Simulation summary

Task: estimate the r2SCAN+rVV10 result for InUS4 in P2/m.
Answer: spacing between the uppermost valence band and the next one of like spin 0.34 eV

Task: estimate the HSE12s result for the (110) surface of Rh2ZnGe in Fm-3m (4.2 Å film).
Answer: theoretical bandgap energy 0.00 eV

Task: estimate the vdW-DF-cx result for Al2Co4Nb3Ni2Ti in No. 8.
Answer: DOS within ~0.4 eV of EF 0.920 states/eV per atom

Q: What does hybrid DFT (HSE06) give for F on O's site in BaTe4O9 in C2/c (site 8f at 0.01 0.5 0.06) (remark: further charges may be stable)?
A: The transition level ε(+/−) measured from the VBM is 2.77 eV and the transition level ε(+/−) measured down from the CBM is 1.53 eV.

Task: estimate the HSE06 with spin–orbit coupling result for electrons in Ag2CdSe3SiTe in No. 8.
Answer: peak τ-scaled power factor σS²/τ at room temperature 1.5 ×10¹⁰ W/(m K² s), peak τ-scaled power factor σS²/τ at 600 K 3.9 ×10¹⁰ W/(m K² s) and peak τ-scaled power factor σS²/τ at 900 K 8.2 ×10¹⁰ W/(m K² s)

Q: What does DFT (r2SCAN) give for Ag3Cd3Y2 in No. 160?
A: The density of states at the Fermi energy is 0.51 per eV per atom.

Q: What does DFT (r2SCAN) give for Sr2IrInC in P4/mmm?
A: The bandgap calculated with spin–orbit coupling (SOC) is 0.00 eV.

Task: estimate the DFT (r2SCAN) result for SrCaPd2Zn in Imm2.
Answer: strontium electric field gradient (Vzz) -4.64 ×10²¹ V/m², (Vxx − Vyy)/Vzz at the Sr site 0.90, modulus of the strontium nuclear quadrupole coupling e²Qq/h 34.2 MHz, highest-frequency Sr NQR line 5.31 MHz, calcium electric field gradient (Vzz) 2.19 ×10²¹ V/m² and (Vxx − Vyy)/Vzz at the Ca site 0.86

Task: estimate the DFT (r2SCAN) result for AsTeZr in No. 71.
Answer: compression modulus 69 GPa

Task: estimate the DFT (r2SCAN) result for As2S3SbY6 in No. 12.
Answer: width of the hyperbolic frequency range 0.00 eV and interband ε2 averaged over 800–2500 nm 6.1

Q: What does DFT (r2SCAN) give for NaCu3Ti4O12 in P-1 (remark: the magnetic order is undecided)?
A: The maximum local magnetic moment is 0.84 μ_B, the saturation magnetization is 0.22 T, the Fermi-level spin polarization magnitude is 100 % and the energy gain of the FM state over the most stable alternative spin configuration is 2 meV per magnetic atom.

Q: What does Boltzmann equation in PET-MAD, on a structure that the potential relaxed and DFT didn't give for AlCsO4Si in No. 33 (temperature: 300)?
A: The Tr(κL)/3 at room temperature (BTE, ML interatomic potential) is 1.86 W/(m·K), the largest eigenvalue of the κl tensor at room temperature (MLIP + BTE) is 2.50 W/(m·K), the min. principal κL (300 K, BTE, MLIP) is 0.92 W/(m·K), the ratio of κL along the most conductive direction to that along the least conductive at room temperature (Boltzmann transport, ML interatomic potential) is 2.72, the isotopically pure mean κL at room temperature (MLIP, BTE) is 1.86 W/(m·K) and the avg. phonon linewidth/frequency (300 K, BTE, ML potential) is 5.20 %.

Task: estimate the DFT (r2SCAN) result for CrGa2 in No. 123.
Answer: width of the hyperbolic energy window 0.03 eV, CIELAB chroma 6, perceptual lightness L* 75, CIE a* 0.00, CIELAB yellow-blue coordinate b* -6 and minimum plasma energy over polarizations 2.71 eV

Task: estimate the r2SCAN+U result for RbVO(PO4) in P212121.
Answer: highest lattice vibrational frequency 1165 1/cm, highest Γ-point LO phonon wavenumber 1164 1/cm, mean vibrational frequency 440 1/cm, Debye temperature from the mean lattice vibrational frequency 844 K, maximum phonon gap 283 1/cm and vibrational energy at 0 K 81.8 meV per atom

Q: What does r2SCAN+rVV10 give for BaBi2Pd in No. 65?
A: The Drude plasma frequency is 2.46 eV, the root-mean-square Fermi velocity is 6.70 ×10⁵ m/s, the λ × ρ0 is 59.0 ×10⁻¹⁶ Ω m², the minimum unscreened plasma frequency is 2.41 eV, the largest principal value of ωp is 2.49 eV and the ρ × λ (best axis) is 56.0 ×10⁻¹⁶ Ω m².

Q: What does r2SCAN0+SOC give for magnesium metatitanate perovskite in No. 62?
A: The theoretical bandgap energy is 5.13 eV.
Measurements on MgTiO3 (geikielite, R-3) find a band gap of 3.7 eV.

Q: What does DFT (r2SCAN) give for MgRh2Sc2 in No. 71?
A: The density of states at the Fermi energy is 0.56 per eV per atom.

Q: What does r2SCAN+rVV10 give for cubic InP(110) with a cubic MnO(100) overlayer?
A: The ideal work of separation is 0.564 J m⁻², the shortest interatomic distance across the interface is 2.66 angstrom and the interface dipole potential step ΔV is -0.429 eV.

Task: estimate the DFT (PBEsol) result for PbGe3 in P-4m2 (remark: metallic, and in good metals electrons carry most of the heat; the lattice part leaves out scattering by electrons, so may be too high).
Answer: softest optical mode frequency at q = 0 (negative if unstable) 40.54 1/cm, average lattice thermal conductivity at room temperature 10.97 W/(m·K), basal-plane (⊥ c) lattice thermal conductivity at room temperature 11.61 W/(m·K), lattice thermal conductivity in the c direction at room temperature 9.684 W/(m·K) and directionally averaged lattice thermal conductivity at room temperature without isotope scattering 11.26 W/(m·K)

Q: What does DFT (r2SCAN) give for C3Y4 in No. 220 (for T = 300 K)?
A: The lattice contribution to the thermal conductivity is 3.9 W/(m·K), the lattice thermal conductivity without isotope scattering is 3.9 W/(m·K), the lattice contribution to the thermal conductivity with 100 nm grains is 3.4 W/(m·K), the thermal diffusivity due to phonons is 1.9 mm²/s, the isochoric heat capacity Cv is 2.03 MJ/(m³ K) and the heat-capacity-weighted anharmonic linewidth (% of frequency) is 2.2.

Task: estimate the hybrid DFT (HSE06) result for N in an interstitial position (N_i) in amorphous Ge0.3333O0.6667 (mean across sites) (remark: this method failed its lab check; a learned potential made the glass).
Answer: transition level ε(+/0) measured from the VBM 2.39 eV, donor ionization energy (+/0) 2.84 eV, acceptor ionization energy (0/−) 3.88 eV and transition level ε(0/−) measured down from the CBM 1.35 eV

Q: What does r2SCAN+rVV10 give for orthorhombic perovskite CaMnO3(010) with a cubic ZnS(100) overlayer?
A: The ideal work of separation is 1.47 J m⁻², the shortest interatomic distance across the interface is 2.02 angstrom and the interface dipole potential step ΔV is -0.97 eV.

Q: What does DFT (r2SCAN) give for Fe2O3Se2Sm2 in No. 139?
A: The average partial charge on samarium by Bader partitioning is 2.12 e, the average partial charge on iron by Bader partitioning is 1.14 e, the average partial charge on oxygen by Bader partitioning is -1.37 e and the average partial charge on selenium by Bader partitioning is -1.21 e.

Q: What does hybrid DFT (HSE06) give for Au2GaSn2 in No. 36?
A: The theoretical bandgap energy is 0.00 eV.

Q: What does DFT (r2SCAN) give for Hf3Pd7 in C2/m?
A: The worst-axis ρ0λ is 70.4 ×10⁻¹⁶ Ω m².

Task: estimate the DFT (r2SCAN) result for SrCuMnS3 in P21/m.
Answer: mean Sr Bader volume 18.1 Å^3, mean Cu Bader volume 11.8 Å^3, mean Mn Bader volume 10.8 Å^3 and mean S Bader volume 24.9 Å^3

Task: estimate the r2SCAN+rVV10 result for SiAsTe3 in R-3 (at 300 K).
Answer: κ-weighted median phonon group velocity for transport along the least conductive direction 1.1 km/s and median lifetime of heat-carrying phonons along the direction of lowest thermal conductivity 41 ps

Task: estimate the r2SCAN+U result for B2NiO16S4 in No. 15.
Answer: valence-band effective DOS at room temperature 1.2e+21 cm⁻³, spacing between the uppermost valence band and the next one of like spin 0.00 eV and energy distance to the opposite-spin VBM 0.04 eV

Task: estimate the DFT (r2SCAN) result for BaCoNaO6W in No. 216 (spin-restricted).
Answer: enthalpy of formation -2.22 eV/atom

Q: What does DFT (r2SCAN) give for amorphous P2O5-doped SiO2 (17.6 mol% P2O5) (remark: a learned potential made the glass)?
A: The static dielectric constant ε0 is 4.365.

Q: What does r2SCAN with spin–orbit coupling give for holes in Ba2Ta2O7 in Imma?
A: The peak τ-scaled power factor σS²/τ at room temperature is 13 ×10¹⁰ W/(m K² s), the peak τ-scaled power factor σS²/τ at 600 K is 18 ×10¹⁰ W/(m K² s) and the peak τ-scaled power factor σS²/τ at 900 K is 22 ×10¹⁰ W/(m K² s).

Task: estimate the DFT (r2SCAN) result for Sc3HfIn in P21/m.
Answer: modulus of the indium nuclear quadrupole coupling e²Qq/h 8.25 MHz and highest-frequency In NQR line 1.31 MHz